compound  symmetry  system  theory  remark  result
Si2ON2  Cmc21  gallium atom occupying a silicon lattice site  HSE  further charges may be stable  emission width at 300 K (electron capture at charge 0) 0.76 eV
TaNi2Sb2  Pnma  -  r2SCAN+rVV10  -  states at the Fermi level per eV per atom of its element (Ta 5d) 0.64; states at the Fermi level per eV per atom of its element (Ni 3d) 0.42; states at the Fermi level per eV per atom of its element (Sb 5s) 0.028; states at the Fermi level per eV per atom of its element (Sb 5p) 0.41
NbTiAl  Imma  -  DFT-LDA  -  computed band gap 0.00 eV
ordered W0.5Mo0.5S2  P-6m2  fluorine atom occupying a sulfur lattice site, Wyckoff site 2g, x = 0, y = 0, z = 0.38  r2SCAN+rVV10 with HSE06 band edges  -  zero phonon line (electron capture at charge +1) 0.87 eV; relaxation energy (electron capture at charge +1) 0.29 eV; mean phonon energy (electron capture at charge +1) 28 meV; lower bound on the Huang Rhys factor (electron capture at charge +1) 10.5; classical barrier to nonradiative capture (electron capture at charge +1) 0.28 eV; emission peak if radiative (electron capture at charge +1) 0.58 eV
YSc2In3Se6  C2/m  -  GGA-PBEsol  -  lowest optical phonon at the zone centre (negative if imaginary) 36.67 cm⁻¹
YBiSe3  R3m  -  HSE06 + spin-orbit coupling  -  electron mass in the lightest direction 0.38 m_e; electron mass in the heaviest direction 0.83 m_e; electron density of states mass 0.63 m_e; effective density of conduction states at 300 K 1.3e+19 per cm³; hole mass 0.55 m_e; hole mass in the lightest direction 0.45 m_e
Ba8AlSn2  C2/m  -  r²SCAN  -  nearest neighbours (Ba–Sn) 3.49 Å; nearest neighbours (Ba–Al) 3.55 Å
beta-Li3TaO4  -  -  r²SCAN  -  highest phonon frequency 831 cm-1; highest longitudinal phonon frequency at gamma 831 cm-1; mean phonon frequency 378 cm-1; Debye temperature of the mean phonon frequency 726 K; widest phonon gap 16 cm-1; zero point energy 70.4 meV/atom
Ti2RhPt5  Pbam  -  r²SCAN  -  plasma frequency 3.30 eV; rms Fermi velocity 3.63 ×10⁵ m/s; resistivity times mean free path 19.2 ×10⁻¹⁶ Ω m²; lowest plasma frequency 3.22 eV; highest plasma frequency 3.40 eV; resistivity times mean free path along best axis 17.6 ×10⁻¹⁶ Ω m²
BaCuIn2Sn  I4mm  -  PBEsol + spin-orbit coupling  -  electron phonon coupling lambda 0.40; three lowest branches share of lambda 32 %; superconducting temperature 0.19 K; superconducting temperature anisotropic 0.20 K; superconducting temperature by McMillan's formula 0.22 K; superconducting temperature by Allen and Dynes formula 0.23 K
Cm2Tc2O7  Fd-3m  -  r²SCAN  -  nearest neighbours (Tc–O) 2.02 Å; nearest neighbours (Cm–O) 2.25 Å
Co3Al  Cmcm  -  r²SCAN  -  mean Bader charge (Co) -0.63 e; mean Bader charge (Al) 1.90 e